Simulation summary

Formula	Symmetry	Functional	Nearest neighbours (Mn–Te) [Å]	Nearest neighbours (Ta–Te) [Å]
MnTaTe4	P-3m1, No. 164	r2SCAN+rVV10	2.69	2.80